[DFT-r2SCAN] tungsten iridium platinum boride (W₂Ir₂PtB₅) (Imm2, #44): tungsten 5d occupation number per atom = 4.8, occupied W 5d band center relative to the Fermi level = -4.04 eV, iridium 5d occupation number per atom = 7.8, occupied Ir 5d band center relative to the Fermi level = -4.17 eV, platinum 5d occupation number per atom = 8.8, occupied Pt 5d band center relative to the Fermi level = -4.61 eV
[DFT-r2SCAN] Ti-Pd-In compound TiPd₃In₂ (Cmmm, #65): indium 5p occupation number per atom = 2.2, occupied In 5p band center relative to the Fermi level = -3.55 eV
[DFT-r2SCAN] magnesium iron boride (MgFeB₁₄) (Imma, #74): iron 3d occupation number per atom = 6.6, centre of gravity of the occupied Fe 3d states with respect to the top of the valence band = -2.80 eV, boron 2p occupation number per atom = 2.5, centre of gravity of the occupied B 2p states with respect to the top of the valence band = -5.81 eV
[DFT-r2SCAN] Hf2ZrZnN (Cmcm): nitrogen 2p occupation number per atom = 4.1, occupied N 2p band center relative to the Fermi level = -5.20 eV
[r2SCAN+rVV10] CaLa4Y3Te8 (R-3m): lanthanum 5d occupation number per atom = 2.3, lanthanum 4f occupation number per atom = 0.2, occupied La 4f band center relative to the Fermi level = -2.01 eV, yttrium 4d occupation number per atom = 2.2, tellurium 5s occupation number per atom = 1.6, occupied Te 5s band center relative to the Fermi level = -12.54 eV
[r2SCAN+rVV10] C₆H₉N₃S (P1̄, #2): sulfur 3p occupation number per atom = 4.4, centre of gravity of the occupied S 3p states with respect to the top of the valence band = -1.30 eV
[DFT-r2SCAN] CdZnSi₂As₄ (I4̄, #82): cadmium 4d occupation number per atom = 10, centre of gravity of the occupied Cd 4d states with respect to the top of the valence band = -8.43 eV, zinc 3d occupation number per atom = 10, centre of gravity of the occupied Zn 3d states with respect to the top of the valence band = -6.92 eV, silicon 3p occupation number per atom = 2.4, arsenic 4s occupation number per atom = 1.6
[r2SCAN+rVV10] gold antimonide (AuSb₂) (Cmcm, #63): gold 5d occupation number per atom = 9.6, occupied Au 5d band center relative to the Fermi level = -5.17 eV, antimony 5s occupation number per atom = 1.8, occupied Sb 5s band center relative to the Fermi level = -9.22 eV, antimony 5p occupation number per atom = 3.3, occupied Sb 5p band center relative to the Fermi level = -3.28 eV